When Cd migration by the vacancy mechanism in ZnTe in F-43m (zinc-blende, on Zn's site, paired with a vacancy of Zn, charge -2) is calculated with r2SCAN meta-GGA, the migration barrier (in all three dimensions) is 1.39 eV and the top of the highest hop in which the guest moves is 0.94 eV.
When vacancy-mediated F self-diffusion in tetragonal F2Mg (ion charge: -1, path: the easiest) is calculated with HSE06 on a learned potential's paths, the migration barrier is 0.74 eV.
We ran r2SCAN+U on a learned potential's paths on vacancy-mediated O self-diffusion in perovskite LaO3Ti in No. 62 (ion charge: -2, path: the easiest) and found that its migration barrier is 1.31 eV.
We ran RPA+ on HSE06's orbitals on Ge_{i} diffusion in wurtzite GaN (charge state +2) (remark: this method missed its lab check) and found that its migration barrier (within the (0 0 1) plane) is 0.81 eV.
When Ca_{i} diffusion in zinc-blende AsGa in No. 216 (charge state +2) is calculated with r2SCAN meta-GGA, the migration barrier (in all three dimensions) is 1.49 eV.
We ran RPA+ on HSE06's orbitals on O migration by the vacancy mechanism in AlN (wurtzite, on N's site, paired with a vacancy of N, charge +2) (remark: The guest and the vacancy have formal charges of one sign, so they may repel, and be kept together only by the definition; this method missed its lab check) and found that its migration barrier (within the (0 0 1) plane) is 4.60 eV.
When Fe_{i} diffusion in zinc-blende AsB in No. 216 (charge state 0, unpaired electrons: 2) is calculated with r2SCAN meta-GGA, the migration barrier (in all three dimensions) is 2.07 eV.
We ran r2SCAN meta-GGA on Zn_{i} diffusion in fluorite-type CaF2 in No. 225 (charge state +2) and found that its migration barrier (in all three dimensions) is 2.06 eV.
We ran RPA+ on r2SCAN's orbitals on Ag migration by the interstitial mechanism in SiC (3C, charge +1) (remark: this method missed its lab check) and found that its migration barrier (in all three dimensions) is 1.17 eV.
We ran RPA+ on HSE06's orbitals on K_{i} diffusion in zinc-blende SZn (charge state +1) (remark: The lowest form's or the saddle's largest moves, in the smaller cell and then in HSE06, add up to over 0.8 Å, so HSE06's value is less sure; this method missed its lab check) and found that its migration barrier (in all three dimensions) is 0.29 eV.
When K_{i} diffusion in diamond-cubic Ge (charge state +1) is calculated with RPA+ on r2SCAN's orbitals, the migration barrier (in all three dimensions) is 1.39 eV.
We ran HSE06 hybrid DFT on Ar_{i} diffusion in diamond-cubic Si in No. 227 (charge state 0) and found that its migration barrier (in all three dimensions) is 1.27 eV.
We ran HSE06 hybrid DFT on diffusion of the As_{P}-V_{P} complex in zinc-blende InP (charge state -1) (remark: this method missed its lab check) and found that its migration barrier (in all three dimensions) is 2.18 eV.
We ran r2SCAN meta-GGA on Mn_{i} diffusion in cuprite Cu2O in No. 224 (charge state +1, unpaired electrons: 4) (remark: In r2SCAN a form with the displaced host atom further from the guest, or the host further rearranged, lies up to 0.3 eV below the lowest compact form) and found that its migration barrier (in all three dimensions) is 0.59 eV.
We ran r2SCAN meta-GGA on K_{i} diffusion in rhombohedral AlLaO3 in No. 167 (charge state +1) and found that its migration barrier (in all three dimensions) is 1.34 eV.
When diffusion of the Ta_{Ti}-V_{Ti} complex in anatase O2Ti in No. 141 (charge state -3) is calculated with HSE06 hybrid DFT (remark: The r2SCAN search in 96 sites also met a path whose top is at only about 2.3 eV), the migration barrier (along [1 0 0]) is 2.96 eV and the top of the highest hop in which the guest moves is 2.08 eV.
We ran CCSD(T) embedded in RPA+ on Zn_{i} diffusion in θ-Al2O3 (charge state +2) (remark: this method missed its lab check) and found that its migration barrier (along [0 1 0]) is 0.98 eV.
When vacancy-mediated Se self-diffusion in rock-salt PbSe (ion charge: -2, path: the easiest) is calculated with r2SCAN+rVV10 on a learned potential's paths, the migration barrier is 1.71 eV.
When F_{i} diffusion in zinc-blende BN (charge state +1) is calculated with HSE06 hybrid DFT (remark: r2SCAN's barrier changed by +0.38 eV from the smaller supercell to the larger, so it may not be converged in the cell's size; r2SCAN's value in the smaller cell, where this and the later corrections are taken, differs from the larger cell's by 0.23 eV; this method missed its lab check), the migration barrier (in all three dimensions) is 2.10 eV.
We ran r2SCAN on a learned potential's paths on Zn migration by the vacancy mechanism in Zn2GeO4 in R-3 (charge: 2, path: the easiest) and found that its migration barrier is 0.72 eV.
We ran r2SCAN on a learned potential's paths on Ca migration by the vacancy mechanism in CaCuO2 in P4/mmm (charge: 2, path: the easiest) and found that its migration barrier is 1.47 eV.
When vacancy-mediated Sn self-diffusion in rutile O2Sn (charge state -4) is calculated with RPA+ on r2SCAN's orbitals (remark: In 72 sites r2SCAN's value is 2.70 eV, so it may not be converged with the cell's size; not checked against measurements), the migration barrier (one hop, over the shortest distance, 3.20 Å) is 2.44 eV.
We ran HSE06 hybrid DFT on diffusion of the Y_{Ga}-V_{Ga} complex in zinc-blende GaP in No. 216 (charge state -3) and found that its migration barrier (in all three dimensions) is 2.55 eV.
When vacancy-mediated In self-diffusion in bixbyite In2O3 (charge state -3) is calculated with HSE06 hybrid DFT (remark: not checked against measurements), the migration barrier (one hop, over the shortest distance, 3.36 Å) is 2.23 eV.